Calculated properties

tetragonal Hf2ZrGa2 (space group P4/mbm, #127)
functional: r²SCAN
Hf 5d contribution to N(EF) in states per eV per Hf atom: 0.85
Zr 4d contribution to N(EF) in states per eV per Zr atom: 1.08
Ga 4s contribution to N(EF) in states per eV per Ga atom: 0.007
Ga 4p contribution to N(EF) in states per eV per Ga atom: 0.20

monoclinic Rh2Pt4In7Sn (space group Pm, #6), uniaxial strain ε = +1.6% along [100]
functional: GGA-PBEsol
electronic density of states near the Fermi level (within about 0.4 eV): 0.505 states/eV per atom
strain energy: 0.354 meV/atom
axial stress under uniaxial loading (tensile positive): 0.401 GPa

tetragonal YCuIn5 (space group P4/mmm, #123)
functional: r²SCAN
bulk modulus K: 64 GPa

monoclinic Cu2Mg3(PO4)3 (space group C2/c, #15)
functional: r²SCAN
separation of the two highest valence bands in the VBM spin channel: 0.47 eV

rhombohedral Sc2RuAl3 (space group R-3m, #166)
functional: r²SCAN
elastic constant C11: 211 GPa
elastic constant C12: 73.8 GPa
elastic constant C13: 69.8 GPa
elastic constant C33: 248 GPa
elastic constant C44: 89.2 GPa
elastic constant C14: 12.7 GPa

HfZrN (Hf content 23.3%) (space group Fm-3m, #225), disordered solid solution
functional: r²SCAN
ΔE_mix: -3.8 meV/atom
enthalpic interaction parameter: -0.043 eV per shared site
crystal density: 8.72 g cm⁻³
volume expansion relative to Vegard's rule: 0.1 %

KLiCoCl4 (space group P21/m)
functional: r2SCAN+U+rVV10
net magnetization: 0.0 μ_B/atom

Hf3PdPt2In2Al (space group Amm2)
functional: r²SCAN
bulk modulus K: 153 GPa

hexagonal Ti5Co (space group P6_3/mmc, #194)
functional: r²SCAN
per-atom electron population of the occupied Ti(3d) states: 3.0
EF-referenced center of mass of the occupied Ti 3d partial DOS: -1.26 eV
per-atom electron population of the occupied Co(3d) states: 7.9
EF-referenced center of mass of the occupied Co 3d partial DOS: -2.24 eV

Hf2ZrC2 (space group R-3m)
functional: optB88-vdW
cell volume per atom: 15 A^3/atom

trigonal In2Al4As5P (space group P3m1, #156), in the Ga2Al4As5P lattice
functional: evGW0@r2SCAN
theoretical band gap Eg: 1.7 eV

orthorhombic TiTa2NiAl8 (space group Pmm2, #25)
functional: PET-OMat-S (machine-learned potential)
remark: without LO-TO splitting
highest Γ-point phonon frequency: 373 1/cm

2D heterostructure TeO2/SnS2
functional: HSE06 with r2SCAN's spin-orbit shift
theoretical Eg(SnS2): 2.46 eV
theoretical Eg(TeO2): 3.67 eV

monoclinic ordered Mg0.125Zn0.875O (space group Cm, #8)
functional: r²SCAN
remark: signs depend on the cell's orientation
lattice-mediated part of the Pockels coefficient r11: -0.03 pm/V
lattice-mediated part of the Pockels coefficient r21: -0.36 pm/V
lattice-mediated part of the Pockels coefficient r31: -0.36 pm/V
lattice-mediated part of the Pockels coefficient r62: -0.07 pm/V
lattice-mediated part of the Pockels coefficient r53: -0.08 pm/V
lattice-mediated part of the Pockels coefficient r42: 0.12 pm/V

isoferroplatinum (FePt3), uniaxially strained by +3% along [110], zero transverse strain
functional: MEAM (force field)
remark: not the ground state
lowest ω_opt(Γ) (< 0 if imaginary): 107.7 1/cm

triclinic CuC4N10H10Br2 (space group P-1, #2)
functional: r2SCAN+rVV10
elastic constant C44: 12.8 GPa
elastic constant C55: 17.0 GPa
elastic constant C66: 12.3 GPa
elastic constant C14: -1.0 GPa
elastic constant C15: -3.1 GPa
elastic constant C16: -6.1 GPa

Cd4BeTe5 (space group I-4), holes
functional: r2SCAN with spin–orbit coupling
thermopower at 900 K for a doping level of 1e+18 cm⁻³: 625 μV/K
thermopower at 900 K for a doping level of 1e+19 cm⁻³: 428 μV/K
thermopower at 900 K for a doping level of 1e+20 cm⁻³: 237 μV/K
thermopower at 900 K for a doping level of 1e+21 cm⁻³: 87 μV/K

MgGeF4 (space group Amm2)
functional: r²SCAN
lowest ω_opt(Γ) (< 0 if imaginary): -82.55 1/cm
average ε∞: 2.878
direction-averaged n(0): 1.696

tetragonal beryllium oxide (space group P4_2/mnm, #136)
functional: r²SCAN
hole eff. mass (ab plane): 1.4 m_e
hole effective mass along the c axis: 3.0 m_e

ScZr2Fe, (001) film, about 8 Å thick (on the ordered crystal's own axes), with Ru for the outermost Fe
functional: GGA-PBEsol
electronic density of states near the Fermi level (within about 0.2 eV): 1.342 states/eV per atom

trigonal La3CoAl2O9 (space group P-3m1, #164)
functional: r2SCAN+U
formation enthalpy: -3.3 eV atom⁻¹

orthorhombic La2PtCu (space group Amm2, #38)
functional: r²SCAN
unscreened Drude plasma energy: 4.31 eV
lowest of the three principal unscreened plasma energies: 3.78 eV
ħω of the lowest plasmon: 11.44 eV
Q_LSP (−ε′/ε″) at 633 nm: 0.22
αs (opaque sample): 42 %
visible light transmittance of a 10 nm film: 38 %

orthorhombic AgHS (space group Aem2, #39), under biaxial strain of +1.5% in the (100) plane
functional: rVV10
lowest ω_opt(Γ) (< 0 if imaginary): 45.32 1/cm

rhombohedral Bi2NiPtO6 (space group R3, #146)
functional: r2SCAN+U
dE_g/dP: 15.4 meV/GPa
theoretical bandgap volume deformation potential αV: -1.83 eV
theoretical rate of change of the minimum vertical gap with the natural logarithm of volume: -1.82 eV
volume scaling exponent of the magnetic moment: 0.05
bulk modulus −V(∂P/∂V): 118 GPa